Computed values

Within r2SCAN+U, orthorhombic CuFeO5P [Pnma] is found to have an rms displacement of P along the a axis at 298 K of 0.068 Å, a √⟨u_b²⟩ of P at 298 K of 0.062 Å, a 298 K rms displacement ⟨u_c²⟩^(1/2) of phosphorus atoms of 0.058 Å, an rms displacement of O along the a axis at 298 K of 0.091 Å, a √⟨u_b²⟩ of O at 298 K of 0.090 Å and a 298 K rms displacement ⟨u_c²⟩^(1/2) of oxygen atoms of 0.079 Å.
Within r2SCAN+rVV10, monoclinic PdGeSe3 [C2/m] is found to have an rms displacement of Pd along the a axis at 298 K of 0.136 Å, a √⟨u_b²⟩ of Pd at 298 K of 0.087 Å, a 298 K rms displacement ⟨u_c²⟩^(1/2) of palladium atoms of 0.112 Å, an rms displacement of Ge along the a axis at 298 K of 0.140 Å, a √⟨u_b²⟩ of Ge at 298 K of 0.090 Å and a 298 K rms displacement ⟨u_c²⟩^(1/2) of germanium atoms of 0.118 Å.
orthorhombic TiDy2O5 was studied in DFT (r2SCAN), where its rms displacement of Dy along the a axis at 298 K equals 0.066 Å, its √⟨u_b²⟩ of Dy at 298 K equals 0.059 Å, its 298 K rms displacement ⟨u_c²⟩^(1/2) of dysprosium atoms equals 0.064 Å, its rms displacement of Ti along the a axis at 298 K equals 0.058 Å, its √⟨u_b²⟩ of Ti at 298 K equals 0.059 Å and its 298 K rms displacement ⟨u_c²⟩^(1/2) of titanium atoms equals 0.059 Å.
Within DFT (r2SCAN), orthorhombic Ir2Si [Pnma] is found to have an rms displacement of Ir along the a axis at 298 K of 0.057 Å, a √⟨u_b²⟩ of Ir at 298 K of 0.056 Å, a 298 K rms displacement ⟨u_c²⟩^(1/2) of iridium atoms of 0.058 Å, an rms displacement of Si along the a axis at 298 K of 0.070 Å, a √⟨u_b²⟩ of Si at 298 K of 0.061 Å and a 298 K rms displacement ⟨u_c²⟩^(1/2) of silicon atoms of 0.067 Å.